Formula; Symmetry; Case; Theory; Result
intermetallic AcMg6Zn4; P-6m2; -; RPBE; RPBE adsorption energy of C 2.38 eV
Mg13RuRh6Cu21In (0001); R3; -; RPBE; RPBE adsorption energy of C 2.33 eV
intermetallic Ni2CuAl; P4/mmm; slab: large; RPBE; "RPBE adsorption energy of C 2.53 eV; RPBE adsorption energy of O 0.02 eV; ΔE_C* − ΔE_O* (RPBE) 2.51 eV"